Calculated properties

crystal	theory	remark	vibrational entropy S_vib at room temperature [k_B per atom]	zero point energy EZP [meV per atom]
amorphous Ta48Hf26Al15Nb11 oxide	r2SCAN+rVV10	a learned potential made the glass	2.37	73.1
amorphous As13Se58S29	r2SCAN+rVV10	a learned potential made the glass	4.91	30.0
amorphous W70Si30	r2SCAN	a learned potential made the glass	3.86	36.9
amorphous Li37.5P12.5S50	r2SCAN+rVV10	a learned potential made the glass	3.09	49.8
amorphous Cu55Fe21Al19P5	r2SCAN	a learned potential made the glass; some cells are partly ordered	3.76	35.6
amorphous Si0.87Mg0.13O0.478N0.928	r2SCAN+rVV10	a learned potential made the glass	1.38	106
amorphous 69.3TiO2·19.6Ta2O5·11.1Al2O3	r2SCAN+rVV10	a learned potential made the glass	2.09	76.5
amorphous Si43C9N27H21 (2.401 g/cm3)	r2SCAN+rVV10	a learned potential made the glass	1.30	129
amorphous Ge8Sb55S37	r2SCAN+rVV10	a learned potential made the glass	4.85	28.0
amorphous 85HfO2·15ZrO2	r2SCAN+rVV10	a learned potential made the glass	2.41	67.7
amorphous Ge26As5Sb13Se56	r2SCAN+rVV10	a learned potential made the glass	4.98	25.9
amorphous 67.5HfO2·32.5La2O3	r2SCAN+rVV10	a learned potential made the glass	2.81	58.4
amorphous Zn79Ge21 oxide	r2SCAN+rVV10	a learned potential made the glass	2.69	63.3
amorphous 30.3La2O3·48.5TiO2·21.2Ta2O5	r2SCAN+rVV10	a learned potential made the glass	2.57	65.8
amorphous Fe72Zr13Co6P9	r2SCAN	a learned potential made the glass	3.61	36.5
amorphous Si50B10N13H27 (1.971 g/cm3)	r2SCAN+rVV10	a learned potential made the glass	1.68	121
amorphous Co69P24Mo7	r2SCAN	a learned potential made the glass	3.27	42.4
amorphous 29In2O3·51.6SnO2·19.4WO3	r2SCAN+rVV10	a learned potential made the glass	2.53	67.0
amorphous Ge15Sb20Se65	r2SCAN+rVV10	a learned potential made the glass	5.10	25.3
amorphous Co63Ti14Ta12Fe11	r2SCAN	a learned potential made the glass; some cells are partly ordered	3.79	34.1
amorphous 80SnO2·20GeO2	r2SCAN+rVV10	a learned potential made the glass	2.31	71.2
amorphous 21.2Al2O3·8.5TiO2·70.3TeO2	r2SCAN+rVV10	a learned potential made the glass	2.45	71.9
amorphous Zn60In24W16 oxide	r2SCAN+rVV10	a learned potential made the glass	2.74	62.4
amorphous Si0.64Ca0.23Zr0.13O0.812N0.638	r2SCAN+rVV10	a learned potential made the glass	1.76	93.4
amorphous Si0.4Al0.31Hf0.29O1.507N0.225	r2SCAN+rVV10	a learned potential made the glass	1.86	90.1
amorphous 61.3Al2O3·38.7MgO	r2SCAN+rVV10	a learned potential made the glass	1.66	87.7
amorphous In72Sn22Zn6 oxide	r2SCAN+rVV10	a learned potential made the glass	2.65	61.8
amorphous 55.7SiO2·41.2MgO·3.1B2O3	r2SCAN+rVV10	a learned potential made the glass	1.78	95.6
amorphous Si21B35C44 (2.629 g/cm3)	r2SCAN+rVV10	a learned potential made the glass	0.977	120
amorphous Si67La19Al14 oxynitride with 30% N	r2SCAN+rVV10	a learned potential made the glass	1.78	95.5
amorphous Fe68Si18B14	r2SCAN	a learned potential made the glass	2.92	49.2
amorphous 37.9B2O3·62.1CaO	r2SCAN+rVV10	a learned potential made the glass	1.94	101